compound	symmetry	theory	average spin moment ms per Fe site including the moments it induces [μ_B]
FeSb₂ (iron antimonide)	Pnnm, No. 58	r2SCAN meta-GGA	1.52